Calculated properties

Formula, Space group, Method, Remark, Result
monoclinic CuAlTeS, "Cc, No. 9", r2SCAN, -, unit cell volume (Z = 4) 359.4 Å³; volume per atom 22.46 Å³
chalcopyrite CuGaS2, I-42d, PBEsol, -, unit cell volume 292.6 Å³; number of formula units Z 4
rhombohedral RbIBrCl, "R3m, No. 160", r2SCAN, -, unit-cell volume (hexagonal axes) 434.0 Å³; number of formula units Z 3; volume per atom 36.17 Å³
orthorhombic intermetallic Pd4Bi, "Imma, No. 74", r2SCAN, -, unit-cell volume (20 atoms) 340.4 Å³
Ti2Mn3Ga, P63/mmc, r2SCAN, -, unit cell volume 175.2 Å³; number of formula units Z 2; volume per atom 14.60 Å³
orthorhombic HfZr2Co3Ni3Ga3, "Imm2, No. 44", PBEsol, -, unit cell volume (Z = 2) 323.3 Å³
RbGeBr3, Pna21, r²SCAN+rVV10, -, cell volume 677.4 Å³; number of atoms in the cell 20
InPb, P-6m2, r2SCAN, -, cell volume (2 atoms) 58.08 Å³; volume per atom 29.04 Å³
orthorhombic Ag2(NO3)Br, "Pnma, No. 62", r2SCAN, -, cell volume 444.6 Å³; number of formula units Z 4
rhombohedral Mg3CdTeS3, "R3m, No. 160", r2SCAN, -, unit cell volume (hexagonal axes) 617.6 Å³; number of formula units Z 3
tetragonal strontium zinc tin oxide SrZnSn2O6, "P42/nmc, No. 137", r²SCAN+rVV10, -, unit cell volume (40 atoms) 481.6 Å³
triclinic SrAs2SeS3, "P1, No. 1", MS-PBEl, -, unit-cell volume (7 atoms) 207.6 Å³
orthorhombic Cs3RbBr4F4, "Amm2, No. 38", PBEsol, -, conventional cell volume (24 atoms) 698.6 Å³
cubic cesium vanadium chloride CsVCl6, "F-43m, No. 216", LDA+SOC, -, volume of the unit cell 878.0 Å³; number of formula units Z 4
α-carbon tetrafluoride, -, r²SCAN+D3(BJ), doubtful: two programs disagree under rev-vdW-DF2, unit cell volume 238.1 Å³; number of atoms in the cell 20
MgMnOS, Cm, MACE-MPA-0 (machine-learned potential), -, volume of the unit cell (Z = 2) 116.5 Å³
monoclinic IrSiSe, "P21/c, No. 14", PBEsol, -, volume of the unit cell 204.5 Å³; number of formula units Z 4
monoclinic RbKP2O6, "C2, No. 5", r2SCAN, -, volume of the conventional unit cell 332.0 Å³; number of formula units Z 2
orthorhombic Zr4C3O, "Cmmm, No. 65", r2SCAN, -, cell volume V 205.1 Å³; number of formula units Z 2
tetragonal intermetallic Au3AgZn2, "P4/mmm, No. 123", LDA, -, unit cell volume (6 atoms) 92.22 Å³
hexagonal BaCaSbH, "P63mc, No. 186", MACE-MPA-0 (machine-learned potential), -, unit cell volume 262.9 Å³; number of atoms in the cell 8; volume per atom 32.86 Å³
tetragonal lanthanum platinum zinc germanide La2PtZn4Ge3, "P-4m2, No. 115", r2SCAN, -, cell volume V 194.1 Å³; number of atoms in the cell 10
Zn2HfSnO6, R3, HSE06, -, volume of the conventional unit cell (hexagonal axes) 345.5 Å³; number of atoms in the cell 30
cubic magnesium silicide, -, PBEsol, -, volume of the conventional unit cell 252.9 Å³; number of formula units Z 4; volume per atom 21.08 Å³
B2 lead telluride, -, r²SCAN+rVV10, -, volume of the unit cell 62.10 Å³; number of formula units Z 1
monoclinic magnesium tin cadmium selenide Mg2SnCdSe4, "C2/m, No. 12", PET-MAD-S 1.6 (machine-learned potential), -, unit cell volume 365.7 Å³; number of formula units Z 2
orthorhombic gallium indium nitride GaIn2N3, "Amm2, No. 38", r2SCAN, -, volume of the conventional unit cell 328.9 Å³; number of formula units Z 4
monoclinic Te2SO3, "P21, No. 4", r²SCAN+rVV10, -, unit cell volume (Z = 12) 1402 Å³; volume per atom 19.47 Å³
rutile magnesium fluoride, "P42/mnm, No. 136", r2SCAN, -, unit-cell volume (Z = 2) 64.56 Å³; volume per atom 10.76 Å³
tetragonal SbAl2NP2, "I-4m2, No. 119", PBE, -, cell volume 225.4 Å³; number of formula units Z 2
NaCl-type magnesium selenide, -, PBEsol, -, cell volume 161.7 Å³; number of formula units Z 4
hexagonal Ti2SiC, "P63/mmc, No. 194", PBEsol, -, cell volume V 100.7 Å³; number of atoms in the cell 8; volume per atom 12.59 Å³